compound, space group, theory, mean imaginary part of the interband dielectric function from 800 to 2500 nm
Ga₂Ca₃Si₃, No. 63, r²SCAN, 18
AuCuPd, No. 107, r²SCAN, 26
Y3RuIn2, Cmmm, r²SCAN, 35
In₂Ir₂Co₂MnTi, No. 115, r²SCAN, 20
Al₆Cu₃Ni, No. 156, r²SCAN, 15
Zr₂CSb, No. 166, r²SCAN, 31
Cu₂La₃Ge₃, No. 63, r²SCAN, 22
Hf3CoNi2, P4/mmm, r²SCAN, 32